DFT results

r²SCAN+rVV10 run on Na2LiBP2 (P21/c) finished: change of the mean refractive index with pressure = 24.90 10⁻³ per GPa, largest stress-optic coefficient = 53.07 per TPa, largest acousto-optic figure of merit for longitudinal sound = 42.54 10⁻¹⁵ s³/kg, largest Brillouin figure n⁷p²/ρv = 2789 10⁻⁹ m² s/kg
r²SCAN+rVV10 run on KNaMg2As2 (P4mm, #99) finished: change of the mean refractive index with pressure = -9.92 10⁻³ per GPa, largest stress-optic coefficient = 20.28 per TPa, largest acousto-optic figure of merit for longitudinal sound = 12.97 10⁻¹⁵ s³/kg
r²SCAN+rVV10 run on Sr4H4I3Br (P4mm, #99) finished: change of the mean refractive index with pressure = 40.86 10⁻³ per GPa, largest stress-optic coefficient = 24.55 per TPa
r²SCAN+rVV10 run on CsVO3 (cesium metavanadate) (Pbcm, #57) finished: change of the mean refractive index with pressure = 24.33 10⁻³ per GPa, largest stress-optic coefficient = 8.86 per TPa, largest acousto-optic figure of merit for longitudinal sound = 31.5 10⁻¹⁵ s³/kg, largest Brillouin figure n⁷p²/ρv = 440.3 10⁻⁹ m² s/kg
r²SCAN+rVV10 run on K2O2 (potassium peroxide) (Cmce, #64) finished: change of the mean refractive index with pressure = 5.83 10⁻³ per GPa, largest stress-optic coefficient = 7.8 per TPa, largest acousto-optic figure of merit for longitudinal sound = 1.71 10⁻¹⁵ s³/kg, largest Brillouin figure n⁷p²/ρv = 47.3 10⁻⁹ m² s/kg
r²SCAN run on Rb3(N3)Br2 (C2/m, #12) finished: change of the mean refractive index with pressure = 26.84 10⁻³ per GPa, largest stress-optic coefficient = 51.28 per TPa, largest acousto-optic figure of merit for longitudinal sound = 22.17 10⁻¹⁵ s³/kg, largest Brillouin figure n⁷p²/ρv = 332.1 10⁻⁹ m² s/kg
r²SCAN+rVV10 run on Rb2MgTe2 (Ibam) finished: change of the mean refractive index with pressure = 20.19 10⁻³ per GPa, largest stress-optic coefficient = 21.16 per TPa, largest acousto-optic figure of merit for longitudinal sound = 13.07 10⁻¹⁵ s³/kg, largest Brillouin figure n⁷p²/ρv = 200 10⁻⁹ m² s/kg
r²SCAN+rVV10 run on Na3AuS2 (R-3c) finished: change of the mean refractive index with pressure = 14.15 10⁻³ per GPa, largest stress-optic coefficient = 17.37 per TPa, largest acousto-optic figure of merit for longitudinal sound = 8.10 10⁻¹⁵ s³/kg, largest Brillouin figure n⁷p²/ρv = 590.3 10⁻⁹ m² s/kg
r²SCAN+rVV10 run on rhombohedral cesium germanium chloride (R3m, #160) finished: change of the mean refractive index with pressure = 138.74 10⁻³ per GPa, largest stress-optic coefficient = 70.04 per TPa, largest acousto-optic figure of merit for longitudinal sound = 392.9 10⁻¹⁵ s³/kg
r²SCAN+rVV10 run on Fr2MgH4 (C2/m, #12) finished: change of the mean refractive index with pressure = 46.76 10⁻³ per GPa, largest stress-optic coefficient = 16.7 per TPa, largest acousto-optic figure of merit for longitudinal sound = 64.04 10⁻¹⁵ s³/kg, largest Brillouin figure n⁷p²/ρv = 374.5 10⁻⁹ m² s/kg
r²SCAN+rVV10 run on Na3BP2 (R-3c) finished: change of the mean refractive index with pressure = 16.86 10⁻³ per GPa, largest stress-optic coefficient = 41.78 per TPa, largest acousto-optic figure of merit for longitudinal sound = 24.96 10⁻¹⁵ s³/kg, largest Brillouin figure n⁷p²/ρv = 1234 10⁻⁹ m² s/kg
r²SCAN+rVV10 run on RaBaNH (R-3m, #166) finished: change of the mean refractive index with pressure = 36.26 10⁻³ per GPa, largest stress-optic coefficient = 62.63 per TPa, largest acousto-optic figure of merit for longitudinal sound = 104.2 10⁻¹⁵ s³/kg, largest Brillouin figure n⁷p²/ρv = 2690.9 10⁻⁹ m² s/kg
r²SCAN run on SrCuSeF (P4/nmm) finished: change of the mean refractive index with pressure = 1.49 10⁻³ per GPa, largest stress-optic coefficient = 23.4 per TPa, largest acousto-optic figure of merit for longitudinal sound = 4.99 10⁻¹⁵ s³/kg
r²SCAN run on NaAlTe2 (Pna21, #33) finished: change of the mean refractive index with pressure = 35.87 10⁻³ per GPa, largest stress-optic coefficient = 82.36 per TPa, largest acousto-optic figure of merit for longitudinal sound = 23.22 10⁻¹⁵ s³/kg, largest Brillouin figure n⁷p²/ρv = 399.4 10⁻⁹ m² s/kg
r²SCAN run on Sr2H3I (P-3m1) finished: change of the mean refractive index with pressure = 15.57 10⁻³ per GPa, largest stress-optic coefficient = 15.56 per TPa, largest acousto-optic figure of merit for longitudinal sound = 11.3 10⁻¹⁵ s³/kg
r²SCAN+rVV10 run on KNa2Nb3O9 (P3c1, #158) finished: change of the mean refractive index with pressure = 8.22 10⁻³ per GPa, largest stress-optic coefficient = 79 per TPa, largest acousto-optic figure of merit for longitudinal sound = 17.87 10⁻¹⁵ s³/kg, largest Brillouin figure n⁷p²/ρv = 1205.7 10⁻⁹ m² s/kg
r²SCAN+rVV10 run on olivine-type Mg2SiSe4 finished: change of the mean refractive index with pressure = 9.28 10⁻³ per GPa, largest stress-optic coefficient = 5.4 per TPa, largest acousto-optic figure of merit for longitudinal sound = 3.99 10⁻¹⁵ s³/kg, largest Brillouin figure n⁷p²/ρv = 180 10⁻⁹ m² s/kg
r²SCAN+rVV10 run on KNaSb2S4 (P2/c, #13) finished: change of the mean refractive index with pressure = 76.42 10⁻³ per GPa, largest stress-optic coefficient = 106.8 per TPa, largest acousto-optic figure of merit for longitudinal sound = 322.2 10⁻¹⁵ s³/kg, largest Brillouin figure n⁷p²/ρv = 6895.3 10⁻⁹ m² s/kg
r²SCAN+rVV10 run on CaBr2·H2O (Imm2) finished: change of the mean refractive index with pressure = 14.71 10⁻³ per GPa, largest stress-optic coefficient = 23.08 per TPa, largest acousto-optic figure of merit for longitudinal sound = 11.2 10⁻¹⁵ s³/kg
r²SCAN+rVV10 run on CsICl2 (cesium dichloroiodide) (Pnma, #62) finished: change of the mean refractive index with pressure = 65.08 10⁻³ per GPa, largest stress-optic coefficient = 45.5 per TPa, largest acousto-optic figure of merit for longitudinal sound = 145.01 10⁻¹⁵ s³/kg, largest Brillouin figure n⁷p²/ρv = 1565.3 10⁻⁹ m² s/kg